When SrAl2O(BO3)2 (space group R32) is calculated with r2SCAN, the unit cell volume (hexagonal axes, 36 atoms) is 501.8 Å³.

We ran PET-OMat-S (machine-learned potential) on Pb2STe (space group C2/m) and found that its unit cell volume (8 atoms) is 248.1 Å³.

We ran PBEsol on NaMnF3 (space group Pm-3m) and found that its unit cell volume (5 atoms) is 69.45 Å³.

We ran PET-OMat-S (machine-learned potential) on TaPdGe2 (space group P4/nmm) and found that its unit cell volume is 130.9 Å³, its number of atoms in the cell is 8 and its volume per atom is 16.37 Å³.

When Bi₂Mg₄RbSb (space group P4/mmm) is calculated with r2SCAN+rVV10, the unit cell volume is 251.8 Å³, the number of formula units Z is 1 and the volume per atom is 31.48 Å³.

We ran r2SCAN+rVV10 on InTa₇Te₂ (space group P4/mmm) and found that its unit cell volume is 218.8 Å³ and its number of formula units Z is 1.

When Ti2SiC (space group P4/mmm) is calculated with PBEsol, the unit cell volume is 51.75 Å³ and the number of formula units Z is 1.

When WMoRhPt (space group Pmmm) is calculated with GAM, the unit cell volume is 60.29 Å³, the number of formula units Z is 1 and the volume per atom is 15.07 Å³.

When ZnAgSr (space group P6̄2m) is calculated with HSE12s, the unit cell volume is 234.9 Å³ and the number of formula units Z is 3.

When Zn₂NCl (space group Pna2₁) is calculated with r2SCAN, the unit cell volume (Z = 4) is 269.8 Å³.

When Ti₃P (space group P4₂/n) is calculated with r2SCAN, the unit cell volume (32 atoms) is 491.5 Å³ and the volume per atom is 15.36 Å³.

When Ge₂Te₃ (space group P3̄1m) is calculated with rVV10, the unit cell volume is 308.1 Å³ and the number of formula units Z is 2.

We ran LDA on BSeS (space group P1̄) and found that its unit cell volume is 123.6 Å³ and its number of atoms in the cell is 6.

We ran PET-OMAD-S (machine-learned potential) on SnAg₂BeS₄ (space group I4̄2m) and found that its unit cell volume (Z = 2) is 328.0 Å³ and its volume per atom is 20.50 Å³.

We ran PBE on SnMnCs₂Te₄ (space group I4̄2m) and found that its unit cell volume is 651.5 Å³, its number of formula units Z is 2 and its volume per atom is 40.72 Å³.

We ran MACE-MPA-0 (machine-learned potential) on NbTaCu₂O₆ (space group R3) (remark: doubtful) and found that its unit cell volume (hexagonal axes) is 344.3 Å³ and its number of atoms in the cell is 30.

When rock-salt barium selenide (space group Fm3̄m) is calculated with r2SCAN, the unit cell volume (8 atoms) is 293.8 Å³.

When CoFe (space group Pm-3m) is calculated with PET-OMat-S (machine-learned potential), the unit cell volume (Z = 1) is 22.96 Å³.

When SrKSbS₄ (space group P2₁/m) is calculated with r2SCAN+rVV10, the unit cell volume (Z = 2) is 398.6 Å³.

When Pt3Cd (space group Cmmm) is calculated with r2SCAN+SOC, the unit cell volume is 127.9 Å³, the number of atoms in the cell is 8 and the volume per atom is 15.99 Å³.

We ran r2SCAN on Zr₅Si₂C₂N₆ (space group R3̄m) and found that its unit cell volume (hexagonal axes) is 519.8 Å³ and its number of atoms in the cell is 45.

When hexagonal Na3Bi (space group P63/mmc) is calculated with PBEsol, the unit cell volume (Z = 2) is 243.6 Å³.

When CuRh (space group Pm3̄m) is calculated with r2SCAN, the unit cell volume is 25.59 Å³ and the number of formula units Z is 1.

We ran SevenNet-0 (machine-learned potential) on TaCo2In (space group Fm-3m) and found that its unit cell volume is 234.7 Å³ and its number of atoms in the cell is 16.

We ran r2SCAN on chalcopyrite silver aluminium selenide and found that its unit cell volume is 393.9 Å³ and its number of formula units Z is 4.

When YbB₁₂ (ytterbium dodecaboride) (space group Fm3̄m) is calculated with PBEsol+D3(BJ)-ATM, the unit cell volume is 404.2 Å³ and the number of formula units Z is 4.

We ran PBEsol+D3 on CdZnCsBO₃Cl₂ (space group R3) and found that its unit cell volume (hexagonal axes, 27 atoms) is 638.9 Å³.

We ran PBE+D3(BJ) on CdZnO2 (space group P3m1) and found that its unit cell volume is 57.09 Å³ and its number of formula units Z is 1.

When cubic Laves phase V₂Hf is calculated with PET-OMat-S (machine-learned potential), the unit cell volume (24 atoms) is 390.7 Å³ and the volume per atom is 16.28 Å³.

We ran r2SCAN on Pd₆NaSi₄ (space group P6̄m2) and found that its unit cell volume is 166.2 Å³ and its number of formula units Z is 1.

When IrCoSi₄ (space group P4/mmm) is calculated with PBEsol, the unit cell volume (Z = 1) is 82.84 Å³.

We ran r2SCAN on AlB₂N₂P (space group P3m1) and found that its unit cell volume (6 atoms) is 56.53 Å³.